* Y3GaN4 (No. 156), under an applied pressure of 16 GPa: MS2 volume 14.3 Å³ per atom
* BaMnPb (No. 129): r2SCAN lead of parallel spins over the best other order -137 meV per magnetic atom
* Li4SrP2 (No. 166): r²SCAN+rVV10 density 2.38 g/cm³, energy above competing phases -13 meV/atom, cohesive energy 3.18 eV/atom
* RbMg4ScAs4 (No. 10), neutral interstitial Sc (Sc_i), 30 atoms per supercell: PBEsol largest shift of a host atom 0.296 Å